First-principles data

Q: What does r²SCAN shifted to the HSE06 gap give for γ-TaON?
A: The refractive index at 589 nm (perpendicular to the ab plane) is 2.50, the refractive index at 589 nm (along b) is 2.55 and the refractive index at 589 nm (along a) is 2.76.

Q: What does DFT-r2SCAN give for the (112) surface of Ti4CuGa7Al4 (space group Immm)?
A: The surface energy is 1.4 J/m².

Task: estimate the r²SCAN with HSE06 band edges result for a tin-site vacancy (V_Sn) in Cu₂ZnSnSe₄ (space group I4̄2m).
Answer: transition level above valence band (+2/+1) 0.11 eV and transition level below conduction band (+2/+1) 0.50 eV

Measurements on BAsO4 (I-4) find a density of 3.64 g/cm³.
Task: estimate the r²SCAN+rVV10 result for cristobalite-type BAsO₄.
Answer: density 3.71 g/cm³, energy above competing phases -52 meV/atom and cohesive energy 5.32 eV/atom

Task: estimate the DFT-r2SCAN result for Ti₄C₃O (space group R3̄m).
Answer: phonon energy below which half of the resistivity at 77 K lies 25 meV

Task: estimate the r²SCAN+rVV10 result for the (101̄1) facet of CaIn₂As₂ (space group R3̄m) (outermost layer half a layer of Ca, subsurface As).
Answer: tensile surface stress averaged over directions -0.1 N/m

Q: What does revTPSS give for WPt₃Cu₂ (space group P4/mmm)?
A: The volume is 14 Å³ per atom.

Task: estimate the r²SCAN with HSE06 band edges result for F on S's site in FeSbS (space group P21/c) (in the growth that favours it most) (remark: further charges may be stable).
Answer: formation energy with Fermi level at valence band top (charge +1) 1.74 eV, formation energy with Fermi level at valence band top (charge 0) 2.17 eV and formation energy with Fermi level at valence band top (charge -1) 3.26 eV

Task: estimate the DFT-r2SCAN result for Ca2Ge (space group Pnma).
Answer: theoretical band gap 0.6 eV

Q: What does HSE06 with spin–orbit coupling give for Ga2SiTe (space group I-42d)?
A: The undoped Seebeck coefficient (900 K) is -117 μV/K.

Task: estimate the r²SCAN with HSE06 band edges result for a selenium-site vacancy (V_Se) in RhPSe (space group P2₁3) (remark: further charges may be stable).
Answer: unpaired electrons (charge +2) 0.00, unpaired electrons (charge +1) 1, unpaired electrons (charge 0) 0.00 and unpaired electrons (charge -1) 1

Q: What does DFT-r2SCAN give for GdPa2O6 (space group Immm)?
A: The electrons per atom (filled shells, Pa 5f) is 1.6, the band centre from the Fermi level (filled shells, Pa 5f) is -3.90 eV, the electrons per atom (filled shells, O 2p) is 4.7 and the band centre from the Fermi level (filled shells, O 2p) is -5.59 eV.

Q: What does r²SCAN+rVV10 with HSE06 band edges give for I4/mmm Sr2TiO4(001) on P4/nmm Bi2OS2(001)?
A: The valence offset (film less substrate) is -1.29 eV.

Task: estimate the DFT-PBEsol result for CdMnSe₂ (space group Cm) (+0.8% biaxial strain in the (001) plane).
Answer: largest spin moment on one atom 4.154 μB, energy relative to the unstrained cell 0.772 meV/atom and mean in-plane stress, positive in tension 0.626 GPa

Task: estimate the DFT-r2SCAN result for the (001) surface of Rh3Si4 (space group Pnma) (ending in Si over Rh (out of RhSi), half a plane of Rh, Si, Si, Si (out of RhSi), Rh and Si).
Answer: outer atoms move out from slab middle (Si) -0.41 Å

Task: estimate the DFT-r2SCAN result for the (011̄8) facet of CaHf₃N₄ (space group R3̄m) (remark: on (01−18), O next to Hf, H to N).
Answer: energy of H2O's fragments side by side in r2SCAN -1.29 eV